DFT results

NdMn2Ge2 (I4/mmm) | r2SCAN | volume of the unit cell (Z = 2): 190.1 Å³
tetragonal FeRu$_{2}$Rh (I$\bar{4}$m2, tetragonal) | SevenNet-l3i5 (machine-learned potential) (remark: not the ground state) | volume of the unit cell: 107.1 Å³ | number of formula units Z: 2
monoclinic SbBO$_{3}$ (P2$_{1}$, monoclinic) | rev-vdW-DF2 | volume of the unit cell (10 atoms): 140.7 Å³
orthorhombic LuNi$_{2}$Cu$_{2}$Al (Cmmm, orthorhombic) | r2SCAN | volume of the unit cell: 168.7 Å³ | number of atoms in the cell: 12
triclinic Ga$_{7}$N$_{3}$Sb$_{3}$As (P1, triclinic) | HSE06 | volume of the unit cell: 264.0 Å³ | number of atoms in the cell: 14
orthorhombic RhCu$_{3}$ (Cmmm, orthorhombic) | PBEsol | volume of the unit cell (Z = 2): 96.91 Å³ | volume per atom: 12.11 Å³
NiAs-type nickel monotelluride | PBEsol | volume of the unit cell (Z = 2): 70.71 Å³
monoclinic KBaFe$_{3}$O$_{6}$ (P2$_{1}$, monoclinic) | r2SCAN+U | volume of the unit cell: 342.3 Å³ | number of formula units Z: 2